| Compound | Symmetry | Case | Theory | Remark | Result |
|---|---|---|---|---|---|
| AlRu₄TiScSi | P4/mmm | - | DFT-r2SCAN | - | magnetic moment per atom 0.00 μ_B/atom |
| GdCsPo₂ | R3̄m | - | r²SCAN+rVV10 | - | energy above the convex hull 0.0 meV/atom; cohesive energy E_c 3.87 eV per atom; crystal density 6.99 g/cm³; formation energy per atom including spin-orbit coupling -1.282 eV per atom |
| monoclinic CoGe | - | (510) face, Ge termination above Ge and 4 Co | DFT-r2SCAN | - | scalar surface stress ½ Tr f (positive if tensile) 1.9 N/m |
| BaAgSb | P-6m2 | - | DFT-HSE06 | - | calculated lowest direct band-gap energy E_dir 0.921 eV |
| shandite-type Sn₂Ni₃S₂ | R3̄m | (0001) face, half a plane of Sn termination above S | DFT-r2SCAN | - | Sn surface-atom displacement along the outward normal, referenced to the slab center -0.06 angstrom |
| TiHf₂O₆ | P4₂/mnm | - | DFT-HSE06 | - | calculated direct band gap 4.36 eV; calculated energy gap including spin-orbit interaction 4.31 eV |
| AlIn₇Sb₈ | F4̄3m | - | r²SCAN+rVV10 | - | mean coefficient of linear thermal expansion at 1000 K 5.6 10⁻⁶/K; mean coefficient of linear thermal expansion at 1300 K 5.6 10⁻⁶/K |
| stannite CdAg₂GeSe₄ | I4̄2m | Cd_Ge center, in the growth regime where the defect forms most readily | r²SCAN+rVV10 with HSE06 band edges | - | formation energy with the Fermi level at midgap 1.40 eV |
| Ta₂Ba₂TeO₁₀ | Pbca | - | DFT-r2SCAN | - | rms vibrational amplitude of Ba in the a direction at 298 K 0.098 angstrom; r.m.s. amplitude of vibration of barium parallel to the b axis at 298 K 0.085 angstrom; r.m.s. amplitude of thermal vibration of Ba along the c-axis at T = 298 K 0.100 angstrom; rms vibrational amplitude of Ta in the a direction at 298 K 0.059 angstrom; r.m.s. amplitude of vibration of tantalum parallel to the b axis at 298 K 0.072 angstrom; r.m.s. amplitude of thermal vibration of Ta along the c-axis at T = 298 K 0.064 angstrom |
| P2TeS6 | R3 | S vacancy, site 9b at 0 0.68 0.14 | DD-RSH-CAM | further charges may be stable; From another starting structure this defect rearranged the whole cell, so a lower form exists, its energies are upper limits, and its levels may be wrong | (0/2+) defect level above the top of the valence band 0.44 eV; (0/2+) defect level below the bottom of the conduction band 1.76 eV; (2−/0) defect level above the top of the valence band 1.11 eV; (2−/0) defect level below the bottom of the conduction band 1.09 eV |
| AlAgPdHf | F4̄3m | - | DFT-r2SCAN | - | volume-specific absorption cross-section σ_abs/V of a small sphere in H₂O (400–700 nm) 17 μm²/μm³; volume-specific absorption cross-section σ_abs/V of a small sphere in H₂O (700–1350 nm) 5.3 μm²/μm³ |
| FeMnTaGe | F4̄3m | - | DFT-r2SCAN | signs depend on the cell's orientation | lattice-mediated part of the Pockels coefficient r41 -0.22 pm/V |